Computed values

Electrons in GaSe2 (P1) was studied in HSE06+SOC, where its Seebeck coefficient α for a doping density of 1e+18/cm³ at 300 K equals -415 μV K⁻¹, its Seebeck coefficient α for a doping density of 1e+19/cm³ at 300 K equals -244 μV K⁻¹, its Seebeck coefficient α for a doping density of 1e+20/cm³ at 300 K equals -121 μV K⁻¹ and its Seebeck coefficient α for a doping density of 1e+21/cm³ at 300 K equals -44 μV K⁻¹. Electrons in AsSe$_{2}$ (C2/m, monoclinic) was studied in HSE06+SOC, where its Seebeck coefficient α for a doping density of 1e+18/cm³ at 300 K equals -511 μV K⁻¹, its Seebeck coefficient α for a doping density of 1e+19/cm³ at 300 K equals -318 μV K⁻¹, its Seebeck coefficient α for a doping density of 1e+20/cm³ at 300 K equals -146 μV K⁻¹ and its Seebeck coefficient α for a doping density of 1e+21/cm³ at 300 K equals -38 μV K⁻¹. Holes in CdAsP (I2$_{1}$2$_{1}$2$_{1}$, orthorhombic) was studied in r²SCAN+SOC (remark: The undoped crystal's own electrons and holes change the coefficient by 10 μV/K or more up to 10¹⁸ per cm³ at 900 K, and the second set's often at heavier doping and lower temperature too. Those values hang on the gap, and on giving electrons and holes the same relaxation time. r2SCAN usually makes a gap too narrow. HSE06 gives these bands a gap of 1.16 eV), where its Seebeck coefficient α for a doping density of 1e+18/cm³ at 300 K equals 525 μV K⁻¹, its Seebeck coefficient α for a doping density of 1e+19/cm³ at 300 K equals 329 μV K⁻¹, its Seebeck coefficient α for a doping density of 1e+20/cm³ at 300 K equals 147 μV K⁻¹ and its Seebeck coefficient α for a doping density of 1e+21/cm³ at 300 K equals 36 μV K⁻¹. Within r²SCAN+SOC, electrons in rhombohedral pyrochlore La$_{3}$Zn$_{2}$Sb$_{3}$O$_{14}$ is found to have a Seebeck coefficient α for a doping density of 1e+18/cm³ at 300 K of -370 μV K⁻¹, a Seebeck coefficient α for a doping density of 1e+19/cm³ at 300 K of -183 μV K⁻¹ and a Seebeck coefficient α for a doping density of 1e+20/cm³ at 300 K of -54 μV K⁻¹. Electrons in Ba$_{4}$Bi$_{2}$O (P2$_{1}$/m, monoclinic) was studied in r²SCAN+SOC (remark: The undoped crystal's own electrons and holes change the coefficient by 10 μV/K or more up to 10¹⁹ per cm³ at 900 K, and the second set's often at heavier doping and lower temperature too. Those values hang on the gap, and on giving electrons and holes the same relaxation time. r2SCAN usually makes a gap too narrow. HSE06 gives these bands a gap of 0.61 eV), where its Seebeck coefficient α for a doping density of 1e+18/cm³ at 300 K equals -355 μV K⁻¹, its Seebeck coefficient α for a doping density of 1e+19/cm³ at 300 K equals -192 μV K⁻¹ and its Seebeck coefficient α for a doping density of 1e+20/cm³ at 300 K equals -92 μV K⁻¹. Holes in Cu$_{2}$ZnSiTeS$_{3}$ (Cm, monoclinic) was studied in HSE06+SOC, where its Seebeck coefficient α for a doping density of 1e+18/cm³ at 300 K equals 609 μV K⁻¹, its Seebeck coefficient α for a doping density of 1e+19/cm³ at 300 K equals 412 μV K⁻¹, its Seebeck coefficient α for a doping density of 1e+20/cm³ at 300 K equals 220 μV K⁻¹ and its Seebeck coefficient α for a doping density of 1e+21/cm³ at 300 K equals 59 μV K⁻¹. Within HSE06+SOC, electrons in Cd$_{4}$ZnS$_{5}$ (R3m, rhombohedral) is found to have a Seebeck coefficient α for a doping density of 1e+18/cm³ at 300 K of -274 μV K⁻¹, a Seebeck coefficient α for a doping density of 1e+19/cm³ at 300 K of -107 μV K⁻¹ and a Seebeck coefficient α for a doping density of 1e+20/cm³ at 300 K of -30 μV K⁻¹. Holes in ZnSnF$_{6}$ (R$\bar{3}$, rhombohedral) was studied in r²SCAN+SOC, where its Seebeck coefficient α for a doping density of 1e+18/cm³ at 300 K equals 795 μV K⁻¹, its Seebeck coefficient α for a doping density of 1e+19/cm³ at 300 K equals 597 μV K⁻¹, its Seebeck coefficient α for a doping density of 1e+20/cm³ at 300 K equals 399 μV K⁻¹ and its Seebeck coefficient α for a doping density of 1e+21/cm³ at 300 K equals 200 μV K⁻¹. Within HSE06+SOC, electrons in Ba2AuN (R-3m) is found to have a Seebeck coefficient α for a doping density of 1e+18/cm³ at 300 K of -432 μV K⁻¹, a Seebeck coefficient α for a doping density of 1e+19/cm³ at 300 K of -239 μV K⁻¹, a Seebeck coefficient α for a doping density of 1e+20/cm³ at 300 K of -86 μV K⁻¹ and a Seebeck coefficient α for a doping density of 1e+21/cm³ at 300 K of -28 μV K⁻¹. Holes in PN2H (P212121) was studied in HSE06+SOC, where its Seebeck coefficient α for a doping density of 1e+18/cm³ at 300 K equals 538 μV K⁻¹, its Seebeck coefficient α for a doping density of 1e+19/cm³ at 300 K equals 341 μV K⁻¹, its Seebeck coefficient α for a doping density of 1e+20/cm³ at 300 K equals 158 μV K⁻¹ and its Seebeck coefficient α for a doping density of 1e+21/cm³ at 300 K equals 45 μV K⁻¹. Holes in Sc$_{3}$AlO$_{6}$ (R$\bar{3}$, rhombohedral) was studied in r²SCAN+SOC, where its Seebeck coefficient α for a doping density of 1e+18/cm³ at 300 K equals 735 μV K⁻¹, its Seebeck coefficient α for a doping density of 1e+19/cm³ at 300 K equals 537 μV K⁻¹, its Seebeck coefficient α for a doping density of 1e+20/cm³ at 300 K equals 340 μV K⁻¹ and its Seebeck coefficient α for a doping density of 1e+21/cm³ at 300 K equals 154 μV K⁻¹. Electrons in HP-KB3O5 (C2/c) was studied in HSE06+SOC, where its Seebeck coefficient α for a doping density of 1e+18/cm³ at 300 K equals -438 μV K⁻¹, its Seebeck coefficient α for a doping density of 1e+19/cm³ at 300 K equals -245 μV K⁻¹, its Seebeck coefficient α for a doping density of 1e+20/cm³ at 300 K equals -86 μV K⁻¹ and its Seebeck coefficient α for a doping density of 1e+21/cm³ at 300 K equals -19 μV K⁻¹. Within r²SCAN+SOC, holes in SrBiCuSe$_{3}$ (P2$_{1}$/m, monoclinic) (remark: The undoped crystal's own electrons and holes change the coefficient by 10 μV/K or more up to 10¹⁸ per cm³ at 300 K, up to 10¹⁹ at 600 K and up to 10²⁰ at 900 K, and the second set's often at heavier doping and lower temperature too. Those values, of which some even have their sign reversed, hang on the gap, and on giving electrons and holes the same relaxation time. r2SCAN usually makes a gap too narrow. HSE06 gives these bands a gap of 0.93 eV) is found to have a Seebeck coefficient α for a doping density of 1e+18/cm³ at 300 K of 600 μV K⁻¹, a Seebeck coefficient α for a doping density of 1e+19/cm³ at 300 K of 434 μV K⁻¹, a Seebeck coefficient α for a doping density of 1e+20/cm³ at 300 K of 234 μV K⁻¹ and a Seebeck coefficient α for a doping density of 1e+21/cm³ at 300 K of 21 μV K⁻¹. Within HSE06+SOC, electrons in Ag$_{2}$PO$_{3}$F (C2/c, monoclinic) is found to have a Seebeck coefficient α for a doping density of 1e+18/cm³ at 300 K of -401 μV K⁻¹, a Seebeck coefficient α for a doping density of 1e+19/cm³ at 300 K of -210 μV K⁻¹ and a Seebeck coefficient α for a doping density of 1e+20/cm³ at 300 K of -67 μV K⁻¹. Electrons in AgBi$_{2}$Se$_{3}$Cl (P2$_{1}$/m, monoclinic) was studied in HSE06+SOC, where its Seebeck coefficient α for a doping density of 1e+18/cm³ at 300 K equals -391 μV K⁻¹, its Seebeck coefficient α for a doping density of 1e+19/cm³ at 300 K equals -206 μV K⁻¹, its Seebeck coefficient α for a doping density of 1e+20/cm³ at 300 K equals -105 μV K⁻¹ and its Seebeck coefficient α for a doping density of 1e+21/cm³ at 300 K equals -25 μV K⁻¹. Within HSE06+SOC, holes in PdF$_{4}$ (Fdd2, orthorhombic) (remark: The holes are so heavy that they may hop rather than move in bands, which the calculation assumes) is found to have a Seebeck coefficient α for a doping density of 1e+18/cm³ at 300 K of 777 μV K⁻¹, a Seebeck coefficient α for a doping density of 1e+19/cm³ at 300 K of 579 μV K⁻¹, a Seebeck coefficient α for a doping density of 1e+20/cm³ at 300 K of 382 μV K⁻¹ and a Seebeck coefficient α for a doping density of 1e+21/cm³ at 300 K of 195 μV K⁻¹. Within r²SCAN+SOC, electrons in Ba$_{3}$SiS$_{5}$ (Pnma, orthorhombic) is found to have a Seebeck coefficient α for a doping density of 1e+18/cm³ at 300 K of -522 μV K⁻¹, a Seebeck coefficient α for a doping density of 1e+19/cm³ at 300 K of -331 μV K⁻¹, a Seebeck coefficient α for a doping density of 1e+20/cm³ at 300 K of -178 μV K⁻¹ and a Seebeck coefficient α for a doping density of 1e+21/cm³ at 300 K of -68 μV K⁻¹. Within r²SCAN+SOC, holes in LiDyGe (P$\bar{6}$2m, hexagonal) (remark: The undoped crystal's own electrons and holes change the coefficient by 10 μV/K or more up to 10²⁰ per cm³ at 300 K, up to 10²⁰ at 600 K and up to 10²¹ at 900 K, and the second set's often at heavier doping and lower temperature too. Those values, of which some even have their sign reversed, hang on the overlap, and on giving electrons and holes the same relaxation time. r2SCAN can close a real gap. In the DFT code and without spin-orbit coupling, HSE06 gives these bands no gap) is found to have a Seebeck coefficient α for a doping density of 1e+18/cm³ at 300 K of -41 μV K⁻¹, a Seebeck coefficient α for a doping density of 1e+19/cm³ at 300 K of -36 μV K⁻¹, a Seebeck coefficient α for a doping density of 1e+20/cm³ at 300 K of 33 μV K⁻¹ and a Seebeck coefficient α for a doping density of 1e+21/cm³ at 300 K of 30 μV K⁻¹. Within HSE06+SOC, holes in LaYO$_{3}$ (Ibca, orthorhombic) (remark: The holes are so heavy that they may hop rather than move in bands, which the calculation assumes) is found to have a Seebeck coefficient α for a doping density of 1e+18/cm³ at 300 K of 728 μV K⁻¹, a Seebeck coefficient α for a doping density of 1e+19/cm³ at 300 K of 530 μV K⁻¹, a Seebeck coefficient α for a doping density of 1e+20/cm³ at 300 K of 332 μV K⁻¹ and a Seebeck coefficient α for a doping density of 1e+21/cm³ at 300 K of 141 μV K⁻¹. Electron carriers in RbLi(BH4)2 (Cmc21) was studied in r²SCAN+SOC, where its Seebeck coefficient α for a doping density of 1e+18/cm³ at 300 K equals -444 μV K⁻¹, its Seebeck coefficient α for a doping density of 1e+19/cm³ at 300 K equals -250 μV K⁻¹ and its Seebeck coefficient α for a doping density of 1e+20/cm³ at 300 K equals -89 μV K⁻¹. Within r²SCAN+SOC, electrons in C18H24CdN10O6 (P-1) (remark: The electrons are so heavy that they may hop rather than move in bands, which the calculation assumes) is found to have a Seebeck coefficient α for a doping density of 1e+18/cm³ at 300 K of -746 μV K⁻¹, a Seebeck coefficient α for a doping density of 1e+19/cm³ at 300 K of -548 μV K⁻¹, a Seebeck coefficient α for a doping density of 1e+20/cm³ at 300 K of -349 μV K⁻¹ and a Seebeck coefficient α for a doping density of 1e+21/cm³ at 300 K of -148 μV K⁻¹. Electrons in SrAlGeF (P4/nmm) was studied in r²SCAN+SOC (remark: The undoped crystal's own electrons and holes change the coefficient by 10 μV/K or more up to 10²⁰ per cm³ at 300 K, up to 10²⁰ at 600 K and up to 10²⁰ at 900 K, and the second set's often at heavier doping and lower temperature too. Those values, of which some even have their sign reversed, hang on the overlap, and on giving electrons and holes the same relaxation time. r2SCAN can close a real gap. HSE06 gives these bands no gap), where its Seebeck coefficient α for a doping density of 1e+18/cm³ at 300 K equals 42 μV K⁻¹, its Seebeck coefficient α for a doping density of 1e+19/cm³ at 300 K equals 38 μV K⁻¹ and its Seebeck coefficient α for a doping density of 1e+21/cm³ at 300 K equals -26 μV K⁻¹. Within r²SCAN+SOC, electrons in LuBi$_{2}$O$_{4}$I (P4/mmm, tetragonal) is found to have a Seebeck coefficient α for a doping density of 1e+18/cm³ at 300 K of -330 μV K⁻¹, a Seebeck coefficient α for a doping density of 1e+19/cm³ at 300 K of -150 μV K⁻¹ and a Seebeck coefficient α for a doping density of 1e+20/cm³ at 300 K of -41 μV K⁻¹. Within HSE06+SOC, electrons in 6H-ZnSe is found to have a Seebeck coefficient α for a doping density of 1e+18/cm³ at 300 K of -240 μV K⁻¹ and a Seebeck coefficient α for a doping density of 1e+19/cm³ at 300 K of -83 μV K⁻¹. Holes in Cu$_{3}$N (Pm$\bar{3}$m, cubic) was studied in HSE06+SOC, where its Seebeck coefficient α for a doping density of 1e+18/cm³ at 300 K equals 374 μV K⁻¹, its Seebeck coefficient α for a doping density of 1e+19/cm³ at 300 K equals 205 μV K⁻¹, its Seebeck coefficient α for a doping density of 1e+20/cm³ at 300 K equals 142 μV K⁻¹ and its Seebeck coefficient α for a doping density of 1e+21/cm³ at 300 K equals 58 μV K⁻¹. Within r²SCAN+SOC, holes in KSb$_{2}$ (C2/m, monoclinic) (remark: The undoped crystal's own electrons and holes change the coefficient by 10 μV/K or more up to 10¹⁹ per cm³ at 600 K and up to 10²⁰ at 900 K, and the second set's often at heavier doping and lower temperature too. Those values, of which some even have their sign reversed, hang on the gap, and on giving electrons and holes the same relaxation time. r2SCAN usually makes a gap too narrow. HSE06 gives these bands a gap of 0.64 eV) is found to have a Seebeck coefficient α for a doping density of 1e+18/cm³ at 300 K of 606 μV K⁻¹, a Seebeck coefficient α for a doping density of 1e+19/cm³ at 300 K of 408 μV K⁻¹, a Seebeck coefficient α for a doping density of 1e+20/cm³ at 300 K of 214 μV K⁻¹ and a Seebeck coefficient α for a doping density of 1e+21/cm³ at 300 K of 45 μV K⁻¹. Electrons in Ba2Zn2ClF7 (P21/m) was studied in r²SCAN+SOC, where its Seebeck coefficient α for a doping density of 1e+18/cm³ at 300 K equals -416 μV K⁻¹, its Seebeck coefficient α for a doping density of 1e+19/cm³ at 300 K equals -225 μV K⁻¹ and its Seebeck coefficient α for a doping density of 1e+20/cm³ at 300 K equals -75 μV K⁻¹. Within r²SCAN+SOC, holes in Bi$_{3}$In$_{3}$S$_{8}$ (R$\bar{3}$m, rhombohedral) (remark: The undoped crystal's own electrons and holes change the coefficient by 10 μV/K or more up to 10²¹ per cm³ at 300 K, up to 10²¹ at 600 K and up to 10²¹ at 900 K, and the second set's often at heavier doping and lower temperature too. Those values, of which some even have their sign reversed, hang on the overlap, and on giving electrons and holes the same relaxation time. r2SCAN can close a real gap. HSE06 gives these bands no gap) is found to have a Seebeck coefficient α for a doping density of 1e+18/cm³ at 300 K of -3 μV K⁻¹, a Seebeck coefficient α for a doping density of 1e+19/cm³ at 300 K of -3 μV K⁻¹, a Seebeck coefficient α for a doping density of 1e+20/cm³ at 300 K of -3 μV K⁻¹ and a Seebeck coefficient α for a doping density of 1e+21/cm³ at 300 K of -4 μV K⁻¹. Electrons in C$_{2}$H$_{2}$BrN$_{3}$Zn (P2$_{1}$/c, monoclinic) was studied in r²SCAN+SOC, where its Seebeck coefficient α for a doping density of 1e+18/cm³ at 300 K equals -695 μV K⁻¹, its Seebeck coefficient α for a doping density of 1e+19/cm³ at 300 K equals -497 μV K⁻¹, its Seebeck coefficient α for a doping density of 1e+20/cm³ at 300 K equals -301 μV K⁻¹ and its Seebeck coefficient α for a doping density of 1e+21/cm³ at 300 K equals -116 μV K⁻¹. Within HSE06+SOC, holes in C10H16O10Zn (P-1) (remark: The holes are so heavy that they may hop rather than move in bands, which the calculation assumes) is found to have a Seebeck coefficient α for a doping density of 1e+18/cm³ at 300 K of 676 μV K⁻¹, a Seebeck coefficient α for a doping density of 1e+19/cm³ at 300 K of 477 μV K⁻¹, a Seebeck coefficient α for a doping density of 1e+20/cm³ at 300 K of 280 μV K⁻¹ and a Seebeck coefficient α for a doping density of 1e+21/cm³ at 300 K of 91 μV K⁻¹. Within r²SCAN+SOC, electrons in Zn$_{2}$SnGeAs$_{4}$ (I$\bar{4}$, tetragonal) (remark: The undoped crystal's own electrons and holes change the coefficient by 10 μV/K or more up to 10¹⁸ per cm³ at 900 K, and the second set's often at heavier doping and lower temperature too. Those values hang on the gap, and on giving electrons and holes the same relaxation time. r2SCAN usually makes a gap too narrow. HSE06 gives these bands a gap of 0.82 eV) is found to have a Seebeck coefficient α for a doping density of 1e+18/cm³ at 300 K of -106 μV K⁻¹, a Seebeck coefficient α for a doping density of 1e+19/cm³ at 300 K of -42 μV K⁻¹ and a Seebeck coefficient α for a doping density of 1e+20/cm³ at 300 K of -63 μV K⁻¹. Within HSE06+SOC, holes in Bi$_{2}$OS$_{2}$ (P4/nmm, tetragonal) is found to have a Seebeck coefficient α for a doping density of 1e+18/cm³ at 300 K of 495 μV K⁻¹, a Seebeck coefficient α for a doping density of 1e+19/cm³ at 300 K of 297 μV K⁻¹, a Seebeck coefficient α for a doping density of 1e+20/cm³ at 300 K of 101 μV K⁻¹ and a Seebeck coefficient α for a doping density of 1e+21/cm³ at 300 K of 12 μV K⁻¹.